Simulation summary

Calculations on cubic ZrNi₄In [No. 216] with PBEsol+DMFT yield a γel of 18.432 mJ/(mol K²).
Calculations on tetragonal YRhCoP₂ [No. 119] with PBEsol+DMFT (remark: not the ground state) yield a γel of 15.570 mJ/(mol K²).
Calculations on alpha-titanium (Ti) with PBEsol+DMFT yield a γel of 2.554 mJ/(mol K²). In experiments on Ti (P63/mmc), the Sommerfeld coefficient is 3.34 mJ/(mol K²) (low-temperature calorimetry).
With PBEsol+DMFT, we obtain for tetragonal Nb₂Si₃C₅ [No. 119] (-2.4% biaxial strain in the (001) plane) a γel of 6.43 mJ/(mol K²).
Calculations on Co3Ag3Sn2 [P-4m2] with PBEsol+DMFT yield a γel of 20.016 mJ/(mol K²).
Calculations on Ti2Ta [P6/mmm] with PBEsol+DMFT yield a γel of 11.106 mJ/(mol K²).
With PBEsol+DMFT, we obtain for trigonal AgCuBr₆ [No. 149] a γel of 11.696 mJ/(mol K²).
With PBEsol+DMFT, we obtain for Ta7NbN8 [P-6m2] a γel of 7.38 mJ/(mol K²).
Calculations on tetragonal YTi₂BiO₆ [No. 107] with PBEsol+DMFT yield a γel of 52.72 mJ/(mol K²).
Calculations on monoclinic C₂CuN₂Se₂ [No. 14] (on the lattice of C2HgN2Se2) with PBEsol+DMFT yield a γel of 11.445 mJ/(mol K²).
With PBEsol+DMFT, we obtain for CrRu2ZnGa [Pmmn] (2 + 2 superlattice) a γel of 21.335 mJ/(mol K²).
Calculations on tetragonal Ni₄BC [No. 123] (on the lattice of Ag4BC) with PBEsol+DMFT yield a γel of 12.060 mJ/(mol K²).
Calculations on Pd6Cu [C2/m] with PBEsol+DMFT yield a γel of 30.422 mJ/(mol K²).
With PBEsol+DMFT, we obtain for tetragonal Cu₄CoAl₅ [No. 123] a γel of 10.92 mJ/(mol K²).
Calculations on PtNi7 [Fm-3m] with PBEsol+DMFT yield a γel of 145.76 mJ/(mol K²).
With PBEsol+DMFT, we obtain for trigonal Ba₃Nb₂TiO₉ [No. 164] a γel of 14.82 mJ/(mol K²).
With PBEsol+DMFT, we obtain for tetragonal LaNiAs₂ [No. 129] (+1% biaxial strain in the (001) plane) a γel of 7.688 mJ/(mol K²).
Calculations on Cu3Au-type PtNi₃ (+1% biaxial strain in the (111) plane) with PBEsol+DMFT yield a γel of 39.836 mJ/(mol K²).
Calculations on TaW2Mo2C5 [P3m1] with PBEsol+DMFT yield a γel of 7.48 mJ/(mol K²).
With PBEsol+DMFT, we obtain for orthorhombic Hf₂ZrVN₄ [No. 25] a γel of 13.896 mJ/(mol K²).
Calculations on CaRu2S5O [Cm] with PBEsol+DMFT yield a γel of 6.939 mJ/(mol K²).
Calculations on tetragonal RhCo₃Ni₂Pt₆ [No. 139] with PBEsol+DMFT yield a γel of 167.0 mJ/(mol K²).
With PBEsol+DMFT, we obtain for tetragonal PdNi₂In [No. 119] a γel of 16.688 mJ/(mol K²).
Calculations on LaRhPtAl2 [P4/nmm] with PBEsol+DMFT yield a γel of 8.110 mJ/(mol K²).
With PBEsol+DMFT, we obtain for trigonal Hf₂PdNi₃Al₂ [No. 156] a γel of 13.512 mJ/(mol K²).
Calculations on rhombohedral W₂CoCuAl₄ [No. 166] with PBEsol+DMFT yield a γel of 13.552 mJ/(mol K²).
Calculations on rhombohedral TaNiCo₃Cu [No. 160] with PBEsol+DMFT yield a γel of 82.32 mJ/(mol K²).
Calculations on orthorhombic MgHfNi₂ [No. 71] with PBEsol+DMFT yield a γel of 7.080 mJ/(mol K²).
With PBEsol+DMFT, we obtain for cubic chromium monogermanide (CrGe) [No. 198] (+1.5% biaxial strain in the (001) plane, other dimensions held) a γel of 23.92 mJ/(mol K²).
Calculations on HfNi4Zn [F-43m] with PBEsol+DMFT yield a γel of 12.762 mJ/(mol K²).
Calculations on a (0 1 0) slab of monoclinic CoFe₂Se₄ [No. 12] (3.5 Å film) with PBEsol+DMFT yield a γel of 56.049 mJ/(mol K²).
With PBEsol+DMFT, we obtain for cubic ordered Ti₀.₂₅Zr₀.₇₅ [No. 221] a γel of 4.072 mJ/(mol K²).